Q: What does AMSET without the carriers' screening of phonons (r²SCAN's bands fitted to HSE06's, with spin-orbit coupling) give for ordered ZnSb0.5As0.5 (Pca2_1) (temperature: 600, bands: hse06, carriers: holes, doping: 19)?
A: The Seebeck coefficient calculated with AMSET at 600 K and a hole concentration of 10¹⁹ cm⁻³ is 233 uV/K, the peak thermoelectric power factor (PF) for holes calculated with AMSET at 600 K is 17.1 μW/(cm K²), the maximum p-type power factor along the best axis at 600 K from AMSET is 26.5 μW/(cm K²), the AMSET p-type PF_best/PF_worst at 600 K and the optimal doping for the best axis is 2.2 and the ZT_max (p-type, T = 600 K, κ_ph assumed) is 0.65.